DFT results

## RePC (space group Pmm2)
PBE results
conventional cell volume (Z = 2): 76.82 Å³

## Cs4I3Cl (space group Im-3m)
LDA results
conventional cell volume (16 atoms): 645.3 Å³

## full-Heusler GaFeCo2
r2SCAN results
conventional cell volume (16 atoms): 182.1 Å³
volume per atom: 11.38 Å³

## NbCsN2 (space group I-42d)
r2SCAN results
conventional cell volume (16 atoms): 339.5 Å³

## V3Sb2 (space group R-3m)
PBE results
conventional cell volume (hexagonal axes): 540.9 Å³
number of formula units Z: 6
volume per atom: 18.03 Å³

## MnZr15Si16 (space group C2)
r2SCAN results
conventional cell volume: 1119 Å³
number of formula units Z: 2
volume per atom: 17.48 Å³

## CoIn2Na3O6 (space group C2/m)
PET-OMAD-S (machine-learned potential) results
conventional cell volume (24 atoms): 274.7 Å³

## 1T-NbTe2 (space group P-3m1)
vdW-DF-cx results
conventional cell volume (Z = 1): 78.75 Å³

## C8H9NSe (space group P-1)
HSE06+D3(BJ) results
remark: doubtful: the cell isn't fully relaxed
conventional cell volume: 395.8 Å³
number of formula units Z: 2

## PtRh (space group I41/amd)
HISS results
conventional cell volume (Z = 4): 113.3 Å³

## CaGe (space group Pnma)
r2SCAN results
conventional cell volume (8 atoms): 196.9 Å³

## GaY3N (space group Pm-3m)
r2SCAN results
conventional cell volume: 106.2 Å³
number of formula units Z: 1

## CaPtGaAl2 (space group I4mm)
PBEsol results
conventional cell volume: 189.4 Å³
number of formula units Z: 2

## AlRuCo7Ta3 (space group P3m1)
PBEsol results
conventional cell volume: 148.3 Å³
number of atoms in the cell: 12

## Cu2ZrSc3 (space group P4/mmm)
SG4 results
conventional cell volume: 112.4 Å³
number of atoms in the cell: 6

## Al6CuPt2NiCo2 (space group Pmm2)
MACE-MPA-0 (machine-learned potential) results
conventional cell volume: 155.4 Å³
number of formula units Z: 1

## Nb2AsP (space group Imm2)
PBE results
conventional cell volume: 134.6 Å³
number of atoms in the cell: 8
volume per atom: 16.83 Å³

## In2PSb (space group Cm)
HISS results
conventional cell volume (16 atoms): 470.8 Å³

## SrMg2Au (space group Cmcm)
MACE-MPA-0 (machine-learned potential) results
conventional cell volume: 426.5 Å³
number of atoms in the cell: 16

## BaSb2 (space group C2/m)
PBE results
conventional cell volume: 222.6 Å³
number of formula units Z: 2
volume per atom: 37.10 Å³

## NaSrCoH6 (space group F-43m)
r2SCAN results
conventional cell volume: 377.6 Å³
number of formula units Z: 4

## YF3 (space group P63cm)
r²SCAN0 results
conventional cell volume (24 atoms): 271.2 Å³

## Nb3SrBa2O9 (space group P-3m1)
PBEsol results
conventional cell volume: 200.6 Å³
number of atoms in the cell: 15

## C15 Ir2La
r2SCAN results
conventional cell volume: 456.2 Å³
number of atoms in the cell: 24